Computed values

formula; symmetry; system; theory; remark; result; measured
cubic O3PbTi; Pm-3m, #221; holes; HSE06 with spin–orbit coupling; -; "Seebeck coefficient at 300 K and a carrier concentration of 1e+18 cm⁻³ 496 μV/K; Seebeck coefficient at 300 K and a carrier concentration of 1e+19 cm⁻³ 301 μV/K; Seebeck coefficient at 300 K and a carrier concentration of 1e+20 cm⁻³ 126 μV/K; Seebeck coefficient at 300 K and a carrier concentration of 1e+21 cm⁻³ 34 μV/K"; -
zinc-blende CdTe; -; complex formed by As on the Te site and a vacant Te site; HSE06; the host may rearrange around As_Te–v_Te(-1); "ε(−/+) − E_v 1.35 eV; E_c − ε(−/+) 0.16 eV"; -
scheelite LuNbO4; -; -; r²SCAN+rVV10; -; harmonic average of the effective mass of holes over crystal directions 2.007 m0; -
Cr2GeNiO6; R3, #146; -; r²SCAN+U; -; "elastic constant C11 390 GPa; elastic constant C12 162 GPa; elastic constant C13 147 GPa; elastic constant C33 351 GPa; elastic constant C44 127 GPa; elastic constant C14 -1.6 GPa"; -
Cd4SSe3Te2Zn2; C2, #5; -; HSE06; -; formation energy from the elements -0.71 eV per atom; -
AsClSe; P2_1/m, #11; -; LDA; -; min. optical phonon freq. at Γ (imag. as negative) 68.95 cm-1; -
Br8RbV2; P-1, #2; -; r²SCAN+U+rVV10; -; "saturation magnetization 0.090 T; spin polarization of the density of states at the Fermi level 100 %"; -
Br4CdCl2IrRb; C2, #5; (100)-plane biaxial strain: +3.6%, cell clamped out of plane; r²SCAN; -; "min. optical phonon freq. at Γ (imag. as negative) 36.42 cm-1; direction-averaged optical dielectric constant 3.135; n_∞ (orientational average) 1.771"; -
AuIrLa2Pd; P4/nmm, #129; -; r²SCAN; -; "elastic constant C11 117 GPa; elastic constant C12 76.9 GPa; elastic constant C13 64.7 GPa; elastic constant C33 148 GPa; elastic constant C44 27.6 GPa; elastic constant C66 44.8 GPa"; -
wurtzite AlN; P6_3mc, #186; complex formed by C on the N site and a vacant N site; HSE06; -; "total magnetic moment in charge state +3 1 μB; total magnetic moment in charge state +2 0 μB; total magnetic moment in charge state +1 1 μB; total magnetic moment in charge state 0 0 μB; total magnetic moment in charge state -1 1 μB; total magnetic moment in charge state -2 0 μB"; -
Al2As2EuO7; R32, #155; -; r²SCAN; -; "valence band edge splitting ΔE_v between spin channels 3.87 eV; energy separation between the spin-up and spin-down conduction band minima 0.06 eV"; -
MnC4H4O4·4H2O; P-1, #2; -; r²SCAN+U+rVV10; -; "hole effective mass along the a axis 4.2 m0; m_h* (14° from b*) 17 m0; hole effective mass at 17° from the normal to the ab plane 36 m0"; -
BaK2Mo2O8; R-3m, #166; ε_[1-100] = +1%, uniaxial; r²SCAN; -; "energy difference ΔE with respect to the unstrained lattice 0.209 meV/atom; uniaxial stress (+ tensile, − compressive) 0.403 GPa"; -
AgLa2Mg3; Pmm2, #25; -; r²SCAN; -; "Mg–Ag nearest-neighbor distance 2.97 Å; nearest-neighbour Mg–Mg distance 3.03 Å; La–Mg nearest-neighbor distance 3.36 Å; La–Ag nearest-neighbor distance 3.38 Å"; -
CoGeZr; Pnma, #62; -; r²SCAN; -; formation energy from the elements -0.68 eV per atom; -
FeSbSe; P21/c; at 600 K; r²SCAN; -; "median mean free path of heat-carrying phonons 41 nm; median group velocity of heat-carrying phonons 3.0 km/s; median phonon lifetime (heat-carrying modes) 13 ps"; -
AsCrInO6; P4_2nm, #102; -; r²SCAN+U; -; "shear modulus 84.7 GPa; elastic modulus 225 GPa; Poisson's ratio σ 0.33; theoretical density 6.01 g/cm³; bulk modulus B 218 GPa; universal anisotropic index 1.9"; -
NiAs-type SeTi; P6_3/mmc, #194; -; r²SCAN; -; "Ti 3d partial density of states at the Fermi level per eV per Ti atom 1.03; Se 4p partial density of states at the Fermi level per eV per Se atom 0.066"; -
Ca3Ge2Zn9; Immm, #71; -; r²SCAN; -; "number of electrons in occupied 3d states per Zn atom 10; occupied Zn 3d band center relative to the Fermi level -7.58 eV; number of electrons in occupied 4s states per Ge atom 1.8; occupied Ge 4s band center relative to the Fermi level -8.63 eV; number of electrons in occupied 4p states per Ge atom 4.1; occupied Ge 4p band center relative to the Fermi level -3.12 eV"; -
Au5Sn; C2/m, #12; -; WC; -; calculated bandgap energy 0.00 eV; Au5Sn (R32): band gap = 0 eV (a metal, no gap)
ClGaI2Sn; Cmcm, #63; -; r²SCAN+rVV10; -; "Sn–Cl nearest-neighbor distance 2.87 Å; Ga–Cl nearest-neighbor distance 2.98 Å; Sn–I nearest-neighbor distance 3.15 Å"; -
crystalline Al3Ta/Al2O3, with 2 interfacial O atoms per nm²; -; -; r²SCAN with HSE06 band edges; "a learned potential made the glass; doubtful"; hole injection barrier 4.69 eV; -
AgAl3La2; P6_3/mmc, #194; -; r²SCAN; -; "principal component of the electric field gradient at the lanthanum site 15.7 ×10²¹ V/m²; La quadrupolar asymmetry parameter η_Q 0.00; La quadrupolar coupling constant C_Q (absolute value) 78.1 MHz; maximum lanthanum nuclear quadrupole resonance (NQR) frequency 16.7 MHz; principal component of the electric field gradient at the silver site -0.16 ×10²¹ V/m²; Ag quadrupolar asymmetry parameter η_Q 0.00"; -
In3S6Sb; P2_1/m, #11; -; r²SCAN with spin–orbit coupling; -; "intrinsic Seebeck coefficient along the direction of highest electrical conductivity at 900 K -672 μV/K; intrinsic thermopower along the third most conductive direction at 900 K -669 μV/K"; -
AgCuPO4; P21/c; -; r²SCAN; -; "P–O nearest-neighbor distance 1.52 Å; Cu–O nearest-neighbor distance 1.90 Å; Ag–O nearest-neighbor distance 2.33 Å"; -
F6InPV; P3, #143; -; TASK; -; calculated bandgap energy 2.67 eV; -
C16H19ClO2S; P-1, #2; -; r²SCAN+rVV10; -; "mean Bader effective charge Q_B of C 0.05 e; mean Bader effective charge Q_B of H 0.03 e; mean Bader effective charge Q_B of O -1.25 e; mean Bader effective charge Q_B of S 1.34 e; mean Bader effective charge Q_B of Cl -0.26 e"; -
BaAu6Sb2; P4/mmm; -; r²SCAN; -; "principal component of the electric field gradient at the barium site -1.57 ×10²¹ V/m²; Ba quadrupolar asymmetry parameter η_Q 0.00; Ba quadrupolar coupling constant C_Q (absolute value) 8.97 MHz; maximum barium nuclear quadrupole resonance (NQR) frequency 4.48 MHz; principal component of the electric field gradient at the antimony site 15.7 ×10²¹ V/m²; Sb quadrupolar asymmetry parameter η_Q 0.00"; -
P42/mnm MgF2(110) on I-42d CuInSe2(101); -; -; r²SCAN+rVV10 with HSE06 band edges; -; "ΔE_v (MgF2 relative to CuInSe2) -6.16 eV; ΔE_c (MgF2 relative to CuInSe2) 2.73 eV"; -
Be2F7LiNa2; P-42_1m, #113; -; r²SCAN; signs depend on the cell's orientation; "piezoelectric constant e14 0.18 C m⁻²; piezoelectric constant e36 -0.10 C m⁻²"; -
AlPrPt; Pnma, #62; -; r²SCAN; -; "unscreened free-carrier plasma energy ħω_p 3.16 eV; smallest principal Drude plasma energy ħω_p 2.56 eV; lowest bulk plasmon energy 14.12 eV; negative of the ratio of the real to the imaginary part of the permittivity at 633 nm 0.16; solar absorptance α_s (opaque) 40 %; visible light transmittance of a 10 nm film 28 %"; -
Cu2Cr3HfS8; Pmna; -; r²SCAN; -; bulk modulus B_0 93 GPa; -